Calculated properties

## LuAlO₃ (R32, No. 155)
MACE-MPA-0+D3(BJ) (machine-learned potential) results
cell volume (hexagonal axes): 327.6 Å³
number of atoms in the cell: 30
volume per atom: 10.92 Å³

## orthorhombic CaZrO3 (Pnma)
DFT-PBEsol results
volume of the unit cell: 255.2 Å³
number of atoms in the cell: 20

## Cs₂Te (Pnma, No. 62)
HSEsol results
unit cell volume: 607.9 Å³
number of atoms in the cell: 12

## Cs₂ThAu₂Te₄ (C2/m, No. 12)
PET-MAD-S 1.6 (machine-learned potential) results
unit cell volume (18 atoms): 707.1 Å³
volume per atom: 39.28 Å³

## Ni₃PtGa₄ (R3, No. 146)
DFT-r2SCAN results
unit cell volume (hexagonal axes, Z = 3): 312.0 Å³

## δ′-NbN (P63/mmc)
DFT-PBE results
unit cell volume (4 atoms): 42.85 Å³

## tetragonal CsAuCl3 perovskite (I4/mmm)
LAK results
unit-cell volume: 622.4 Å³
number of formula units Z: 4

## K₃NaSn₃Se₈ (P4/nbm, No. 125)
AM05 results
unit cell volume: 942.9 Å³
number of atoms in the cell: 30

## Pb2SnSTeSe (Imm2)
DFT-HSE06 results
unit-cell volume (12 atoms): 357.1 Å³
volume per atom: 29.76 Å³

## beta-cristobalite SiO₂ (I-42d, No. 122)
rev-vdW-DF2 results
unit cell volume: 172.8 Å³
number of formula units Z: 4

## Cu3Au-type Ni₃Pt
DFT-r2SCAN results
unit cell volume: 47.56 Å³
number of atoms in the cell: 4
volume per atom: 11.89 Å³

## TlCuSe₂ (I-42d, No. 122)
BLYP results
unit cell volume (Z = 4): 460.3 Å³

## Sr₂CuO₂Br (R-3m, No. 166)
r2SCANh results
volume of the unit cell (hexagonal axes, 18 atoms): 399.4 Å³

## In₂AlGaO₆ (R3, No. 146)
MACE-MPA-0+D3(BJ) (machine-learned potential) results
unit-cell volume (hexagonal axes): 343.4 Å³
number of formula units Z: 3
volume per atom: 11.45 Å³

## NiIn4 (Ccce)
SevenNet-l3i5 (machine-learned potential) results
volume of the conventional unit cell (Z = 4): 462.2 Å³
volume per atom: 23.11 Å³

## Mg₃ZnO₄ (Pm-3m, No. 221)
rigid-ion Morse (force field) results
volume of the conventional unit cell: 75.28 Å³
number of formula units Z: 1